Simulation summary

crystal & symmetry & method & remark & magnetic moment per formula unit [μB] \\
\hline
HgSb2O6 & P-31m & r2SCAN+rVV10 & - & 0.00 \\
CsZnAs & C2/m, No. 12 & r2SCAN+rVV10 & - & 0.00 \\
Rh3Co4Pt & Pmm2 & DFT-PBEsol & another spin order may be lower & 8.87 \\
Sr$_3$NiN$_2$O & P4/mmm, No. 123 & DFT (r2SCAN) & - & 0.00 \\
Cu$_3$O$_2$ & Cmmm, No. 65 & DFT (r2SCAN) & - & 0.00 \\
monoclinic Cs2LaCeS4 & #10 & r2SCAN+rVV10 & - & 1.00 \\
Rh$_2$Co$_3$ & I4/mmm, No. 139 & DFT-PBEsol & - & 5.07 \\
YIr & P63/mmc & DFT-PBE & - & 0.00 \\
Ta$_8$Al & I4/mmm, No. 139 & DFT-PBEsol & - & 0.00 \\
UNi2B2C & I4/mmm & LDA (VWN) & - & 0.00 \\
Ca$_2$NiO$_2$(PO$_4$) & Cmc2$_1$, No. 36 & r2SCAN+U & - & 0.00 \\
NaRuO$_4$ & I4$_1$/a, No. 88 & DFT (r2SCAN) & - & 0.00 \\
LiLu$_2$RuO$_6$ & P2$_1$/c, No. 14 & HISS & other calculations of this phase find no net moment & 3.0 \\
LaY$_4$Ag$_5$ & P4/mmm, No. 123 & DFT (r2SCAN) & - & 0.00 \\
Mg$_5$NiO$_6$ & C2/m, No. 12 & PBEsol+SOC & other calculations of this phase find no net moment & 2.00 \\
K$_3$MnO$_4$ & I$\bar{4}$2m, No. 121 & hybrid DFT (HSE06) & other calculations of this phase find no net moment & 2.0 \\
CoAu5InSn & Pm & DFT-PBEsol & another spin order may be lower & 1.43 \\
InAlBi$_2$ & I$\bar{4}$2d, No. 122 & DFT-PBEsol & - & 0.00 \\
TlV$_4$S$_8$ & R3m, No. 160 & DFT (r2SCAN) & the magnetic order is undecided & 0.00 \\
irarsite (IrAsS) & P2$_1$3, No. 198 & hybrid DFT (HSE06) & - & 0.00 \\
Gd$_{12}$Fe$_2$In$_3$ & I4/mmm, No. 139 & PBE+U & another spin order may be lower & 87.6 \\
CuCo$_2$O$_4$ & P2$_1$/c, No. 14 & r2SCAN+U & - & 0.00 \\
Fe$_4$NiSb$_4$ & I4/m, No. 87 & DFT (r2SCAN) & - & 10.81 \\
cubic ZrFePt4 & #216 & LAK & another spin order may be lower & 3.08 \\
ZrTiNi & Pnma, No. 62 & DFT (r2SCAN) & - & 0.00 \\
hexagonal Bi4KSb8Sn2Ti12 & No. 191 & r2SCAN+rVV10 & - & 0.00 \\
BaFeO$_3$ & P6$_3$mc, No. 186 & DFT (r2SCAN) & - & 0.00 \\
NaFeTiO$_4$ & Pnma, No. 62 & PBE+U & - & 0.00 \\
CrO$_2$ & Pbcn, No. 60 & r2SCAN+U & - & 2.00 \\
VHf$_2$NbO$_8$ & Cmm2, No. 35 & DFT-PBE & another spin order may be lower & 2.00 \\
KNaMoO$_4$ & Cmcm, No. 63 & DFT (LDA) & - & 0.00 \\
Ti$_{35}$V & P$\bar{6}$m2, No. 187 & DFT (r2SCAN) & - & 0.00 \\